DFT results

Crystal	Symmetry	System	Method	Remark	Result
stannite-type Cu2ZnSnS4	-	Sn monovacancy (V_{Sn})	r2SCAN with HSE06 band edges	-	ε(1-/2-) − Ev 1.13 eV; Ec − ε(1-/2-) 0.03 eV
2H β-CuSCN	-	interstitial Cu (Cu_{i})	DD-RSH-CAM	-	ε(1+/1-) − Ev 2.38 eV; Ec − ε(1+/1-) 2.12 eV; ε(1-/2-) − Ev 2.98 eV; Ec − ε(1-/2-) 1.52 eV; ε(2-/3-) − Ev 4.38 eV; Ec − ε(2-/3-) 0.12 eV
lanthanum yttrium oxide (LaY3O6)	C2, monoclinic	Mg replacing Y (Mg_{Y}), Wyckoff position 4c at (0.24, 0.28, 0.74)	HSE	-	ε(1+/1-) − Ev 0.99 eV; Ec − ε(1+/1-) 4.20 eV
yttrium vanadium oxide (YVO4)	Cmcm, orthorhombic	interstitial O (O_{i})	HSE	further charges may be stable	ε(2+/1+) − Ev 0.80 eV; Ec − ε(2+/1+) 4.08 eV; ε(1+/0) − Ev 1.58 eV; Ec − ε(1+/0) 3.30 eV; ε(0/2-) − Ev 3.16 eV; Ec − ε(0/2-) 1.72 eV
bixbyite In2O3	Ia-3, cubic	Ce replacing In (Ce_{In}), on the 24d position, fractional coordinates 0.28, 0, 0.25	r2SCAN with HSE06 band edges	further charges may be stable	ε(1+/0) − Ev 2.05 eV; Ec − ε(1+/0) 0.54 eV
double perovskite Ca2MgWO6	-	O monovacancy (V_{O}), reduced coordinates (0.26, 0.72, 0.45), position 4e	HSE	further charges may be stable	ε(2+/1+) − Ev 3.76 eV; Ec − ε(2+/1+) 1.09 eV; ε(1+/0) − Ev 4.27 eV
calcium gallium selenide (CaGa2Se4)	I422, tetragonal	F replacing Se (F_{Se})	HSE	further charges may be stable	ε(1+/1-) − Ev 1.75 eV; Ec − ε(1+/1-) 0.87 eV
AgZn2GaSe4	I-42m	Se vacancy	r2SCAN with HSE06 band edges	-	ε(2+/0) − Ev 0.71 eV; Ec − ε(2+/0) 1.13 eV